Calculated properties

According to r2SCAN+rVV10, melt-quenched amorphous HfYOxNy (Hf:Y = 79:21, O:N = 92:8) (remark: a learned potential made the glass; this method failed its lab check; its conductivities tend to be low) has an Allen-Feldman thermal conductivity at 600 K of 0.991 W/m-K.
At the r2SCAN+rVV10 level, melt-quenched amorphous Sn21.5In8.9Mg6.7O63 (remark: a learned potential made the glass; this method failed its lab check; its conductivities tend to be low) shows an Allen-Feldman thermal conductivity at 100 K of 0.441 W/m-K, an Allen-Feldman thermal conductivity at 150 K of 0.599 W/m-K, an Allen-Feldman thermal conductivity at 200 K of 0.710 W/m-K, an Allen-Feldman thermal conductivity at 250 K of 0.787 W/m-K, an Allen-Feldman thermal conductivity at 400 K of 0.907 W/m-K and an Allen-Feldman thermal conductivity at 500 K of 0.943 W/m-K.
According to r2SCAN+rVV10, melt-quenched amorphous Al0.53Ba0.22Hf0.13Sr0.12O1.395 (remark: a learned potential made the glass; this method failed its lab check; its conductivities tend to be low) has an Allen-Feldman thermal conductivity at 100 K of 0.339 W/m-K, an Allen-Feldman thermal conductivity at 150 K of 0.459 W/m-K, an Allen-Feldman thermal conductivity at 200 K of 0.545 W/m-K, an Allen-Feldman thermal conductivity at 250 K of 0.607 W/m-K, an Allen-Feldman thermal conductivity at 400 K of 0.710 W/m-K and an Allen-Feldman thermal conductivity at 500 K of 0.743 W/m-K.
According to r2SCAN+rVV10, melt-quenched amorphous Zr0.94Al0.06O1.97 (remark: a learned potential made the glass; this method failed its lab check; its conductivities tend to be low) has an Allen-Feldman thermal conductivity at 600 K of 1.24 W/m-K.
At the r2SCAN+rVV10 level, melt-quenched amorphous YAlOxNy (Y:Al = 79:21, O:N = 93:7) (remark: a learned potential made the glass; this method failed its lab check; its conductivities tend to be low) shows an Allen-Feldman thermal conductivity at 100 K of 0.479 W/m-K, an Allen-Feldman thermal conductivity at 150 K of 0.654 W/m-K, an Allen-Feldman thermal conductivity at 200 K of 0.770 W/m-K, an Allen-Feldman thermal conductivity at 250 K of 0.848 W/m-K, an Allen-Feldman thermal conductivity at 400 K of 0.963 W/m-K and an Allen-Feldman thermal conductivity at 500 K of 0.997 W/m-K.
At the r2SCAN+rVV10 level, melt-quenched amorphous As0.22Te0.66Se0.12 (remark: a learned potential made the glass; this method failed its lab check; its conductivities tend to be low) shows an Allen-Feldman thermal conductivity at 100 K of 0.131 W/m-K, an Allen-Feldman thermal conductivity at 150 K of 0.135 W/m-K, an Allen-Feldman thermal conductivity at 200 K of 0.137 W/m-K, an Allen-Feldman thermal conductivity at 250 K of 0.138 W/m-K, an Allen-Feldman thermal conductivity at 400 K of 0.139 W/m-K and an Allen-Feldman thermal conductivity at 500 K of 0.139 W/m-K.
At the r2SCAN+rVV10 level, melt-quenched amorphous Zr0.68Hf0.16Y0.16O1.92 (remark: a learned potential made the glass; this method failed its lab check; its conductivities tend to be low) shows an Allen-Feldman thermal conductivity at 100 K of 0.480 W/m-K, an Allen-Feldman thermal conductivity at 150 K of 0.681 W/m-K, an Allen-Feldman thermal conductivity at 200 K of 0.824 W/m-K, an Allen-Feldman thermal conductivity at 250 K of 0.922 W/m-K, an Allen-Feldman thermal conductivity at 400 K of 1.07 W/m-K and an Allen-Feldman thermal conductivity at 500 K of 1.12 W/m-K.
At the r2SCAN+rVV10 level, melt-quenched amorphous Ti0.61Ta0.28Nb0.06Ba0.05O2.12 (remark: a learned potential made the glass; this method failed its lab check; its conductivities tend to be low) shows an Allen-Feldman thermal conductivity at 600 K of 1.02 W/m-K.
At the r2SCAN+rVV10 level, melt-quenched amorphous SiAlOxNy (Si:Al = 66:34, O:N = 60:40) (remark: a learned potential made the glass; this method failed its lab check; its conductivities tend to be low) shows an Allen-Feldman thermal conductivity at 100 K of 0.471 W/m-K, an Allen-Feldman thermal conductivity at 150 K of 0.728 W/m-K, an Allen-Feldman thermal conductivity at 200 K of 0.921 W/m-K, an Allen-Feldman thermal conductivity at 250 K of 1.06 W/m-K, an Allen-Feldman thermal conductivity at 400 K of 1.32 W/m-K and an Allen-Feldman thermal conductivity at 500 K of 1.40 W/m-K.
At the r2SCAN+rVV10 level, melt-quenched amorphous Zr0.77Y0.23O1.885 (remark: a learned potential made the glass; this method failed its lab check; its conductivities tend to be low) shows an Allen-Feldman thermal conductivity at 100 K of 0.486 W/m-K, an Allen-Feldman thermal conductivity at 150 K of 0.686 W/m-K, an Allen-Feldman thermal conductivity at 200 K of 0.826 W/m-K, an Allen-Feldman thermal conductivity at 250 K of 0.922 W/m-K, an Allen-Feldman thermal conductivity at 400 K of 1.07 W/m-K and an Allen-Feldman thermal conductivity at 500 K of 1.11 W/m-K.
According to r2SCAN+rVV10, melt-quenched amorphous In0.75Sn0.15Ga0.1O1.57 (remark: a learned potential made the glass; this method failed its lab check; its conductivities tend to be low) has an Allen-Feldman thermal conductivity at 100 K of 0.451 W/m-K, an Allen-Feldman thermal conductivity at 150 K of 0.594 W/m-K, an Allen-Feldman thermal conductivity at 200 K of 0.694 W/m-K, an Allen-Feldman thermal conductivity at 250 K of 0.762 W/m-K, an Allen-Feldman thermal conductivity at 400 K of 0.867 W/m-K and an Allen-Feldman thermal conductivity at 500 K of 0.897 W/m-K.
At the r2SCAN+rVV10 level, melt-quenched amorphous Zr0.58La0.3Si0.12O1.85 (remark: a learned potential made the glass; this method failed its lab check; its conductivities tend to be low) shows an Allen-Feldman thermal conductivity at 600 K of 0.945 W/m-K.
At the r2SCAN+rVV10 level, melt-quenched amorphous In0.14Te0.86 (remark: a learned potential made the glass; this method failed its lab check; its conductivities tend to be low) shows an Allen-Feldman thermal conductivity at 600 K of 0.141 W/m-K.
At the r2SCAN+rVV10 level, melt-quenched amorphous In0.32Sn0.28Zn0.2Zr0.2O1.64 (remark: a learned potential made the glass; this method failed its lab check; its conductivities tend to be low) shows an Allen-Feldman thermal conductivity at 100 K of 0.459 W/m-K, an Allen-Feldman thermal conductivity at 150 K of 0.617 W/m-K, an Allen-Feldman thermal conductivity at 200 K of 0.728 W/m-K, an Allen-Feldman thermal conductivity at 250 K of 0.805 W/m-K, an Allen-Feldman thermal conductivity at 400 K of 0.923 W/m-K and an Allen-Feldman thermal conductivity at 500 K of 0.958 W/m-K.
According to r2SCAN+rVV10, melt-quenched amorphous Bi0.5Pb0.5O1.25 (remark: a learned potential made the glass; the cells have voids; this method failed its lab check; its conductivities tend to be low) has an Allen-Feldman thermal conductivity at 100 K of 0.202 W/m-K, an Allen-Feldman thermal conductivity at 150 K of 0.259 W/m-K, an Allen-Feldman thermal conductivity at 200 K of 0.299 W/m-K, an Allen-Feldman thermal conductivity at 250 K of 0.327 W/m-K, an Allen-Feldman thermal conductivity at 400 K of 0.367 W/m-K and an Allen-Feldman thermal conductivity at 500 K of 0.379 W/m-K.
According to r2SCAN+rVV10, amorphous Ta68Al25Zr7 oxide (remark: a learned potential made the glass; this method failed its lab check; its conductivities tend to be low) has an Allen-Feldman thermal conductivity at 600 K of 0.852 W/m-K.
At the r2SCAN+rVV10 level, melt-quenched amorphous In0.19Ge0.38Se0.43 (remark: a learned potential made the glass; this method failed its lab check; its conductivities tend to be low) shows an Allen-Feldman thermal conductivity at 100 K of 0.193 W/m-K, an Allen-Feldman thermal conductivity at 150 K of 0.207 W/m-K, an Allen-Feldman thermal conductivity at 200 K of 0.213 W/m-K, an Allen-Feldman thermal conductivity at 250 K of 0.217 W/m-K, an Allen-Feldman thermal conductivity at 400 K of 0.220 W/m-K and an Allen-Feldman thermal conductivity at 500 K of 0.221 W/m-K.
According to r2SCAN+rVV10, amorphous Ge20P10Se52Te18 (remark: a learned potential made the glass; this method failed its lab check; its conductivities tend to be low) has an Allen-Feldman thermal conductivity at 100 K of 0.118 W/m-K, an Allen-Feldman thermal conductivity at 150 K of 0.125 W/m-K, an Allen-Feldman thermal conductivity at 200 K of 0.128 W/m-K, an Allen-Feldman thermal conductivity at 250 K of 0.129 W/m-K, an Allen-Feldman thermal conductivity at 400 K of 0.131 W/m-K and an Allen-Feldman thermal conductivity at 500 K of 0.131 W/m-K.
At the r2SCAN+rVV10 level, melt-quenched amorphous Ge0.48Te0.14Se0.38 (remark: a learned potential made the glass; this method failed its lab check; its conductivities tend to be low) shows an Allen-Feldman thermal conductivity at 100 K of 0.167 W/m-K, an Allen-Feldman thermal conductivity at 150 K of 0.178 W/m-K, an Allen-Feldman thermal conductivity at 200 K of 0.182 W/m-K, an Allen-Feldman thermal conductivity at 250 K of 0.184 W/m-K, an Allen-Feldman thermal conductivity at 400 K of 0.187 W/m-K and an Allen-Feldman thermal conductivity at 500 K of 0.188 W/m-K.
According to r2SCAN+rVV10, melt-quenched amorphous Si0.5Sr0.27Al0.23O1.615 (remark: a learned potential made the glass; this method failed its lab check; its conductivities tend to be low) has an Allen-Feldman thermal conductivity at 600 K of 0.887 W/m-K.
At the r2SCAN+rVV10 level, melt-quenched amorphous Ge0.2Si0.31Te0.49 (remark: a learned potential made the glass; this method failed its lab check; its conductivities tend to be low) shows an Allen-Feldman thermal conductivity at 100 K of 0.127 W/m-K, an Allen-Feldman thermal conductivity at 150 K of 0.134 W/m-K, an Allen-Feldman thermal conductivity at 200 K of 0.138 W/m-K, an Allen-Feldman thermal conductivity at 250 K of 0.140 W/m-K, an Allen-Feldman thermal conductivity at 400 K of 0.142 W/m-K and an Allen-Feldman thermal conductivity at 500 K of 0.142 W/m-K.
According to r2SCAN+rVV10, melt-quenched amorphous Ge0.11As0.11Se0.78 (remark: a learned potential made the glass; this method failed its lab check; its conductivities tend to be low) has an Allen-Feldman thermal conductivity at 100 K of 0.119 W/m-K, an Allen-Feldman thermal conductivity at 150 K of 0.125 W/m-K, an Allen-Feldman thermal conductivity at 200 K of 0.128 W/m-K, an Allen-Feldman thermal conductivity at 250 K of 0.130 W/m-K, an Allen-Feldman thermal conductivity at 400 K of 0.132 W/m-K and an Allen-Feldman thermal conductivity at 500 K of 0.132 W/m-K.
According to r2SCAN+rVV10, melt-quenched amorphous Hf0.74Si0.18Mg0.08O1.92 (remark: a learned potential made the glass; this method failed its lab check; its conductivities tend to be low) has an Allen-Feldman thermal conductivity at 600 K of 0.869 W/m-K.
According to r2SCAN+rVV10, melt-quenched amorphous Al0.68Hf0.2Nb0.12O1.72 (remark: a learned potential made the glass; this method failed its lab check; its conductivities tend to be low) has an Allen-Feldman thermal conductivity at 100 K of 0.429 W/m-K, an Allen-Feldman thermal conductivity at 150 K of 0.669 W/m-K, an Allen-Feldman thermal conductivity at 200 K of 0.858 W/m-K, an Allen-Feldman thermal conductivity at 250 K of 1.00 W/m-K, an Allen-Feldman thermal conductivity at 400 K of 1.24 W/m-K and an Allen-Feldman thermal conductivity at 500 K of 1.32 W/m-K.